crystal; symmetry; functional; DOS within ~0.4 eV of EF [states/eV per atom]; near-EF spin polarization [%]; largest local magnetic moment (spin contribution) [Bohr magnetons]
LaY2Fe9; R-3m; SOGGA; 1.079; -20.91; 2.216